Simulation summary

N2OP7F35 (space group P3m1) by a learned potential, harmonic, at constant volume, without any electrons' part, on a structure that the potential relaxed and DFT didn't => constant-volume heat capacity C_V at 298 K (MLIP, harmonic approximation) 756 J/(mol K)
Pt2Sr2Ge (space group C2/c) by r2SCAN => E_hull 31 meV atom⁻¹, cohesive energy per atom 4.69 eV atom⁻¹, electronic DOS g(E_F) 0.46 per eV per atom, unrenormalized Sommerfeld coefficient γ_0 5.45 mJ/(mol K²), crystallographic density D_x 9.05 g/cc, E_form (SOC) -0.900 eV atom⁻¹
Ga4Pt3MnSr2 (space group P-4m2) by r2SCAN => E_hull 32 meV atom⁻¹, cohesive energy per atom 4.31 eV atom⁻¹, electronic DOS g(E_F) 0.51 per eV per atom, unrenormalized Sommerfeld coefficient γ_0 12.1 mJ/(mol K²), crystallographic density D_x 9.14 g/cc, E_form (SOC) -0.772 eV atom⁻¹
AgIn4Ni (space group P4/mmm), biaxially strained by +0.5% in the (001) plane by PBEsol+DMFT => γ 5.766 mJ/(mol K²)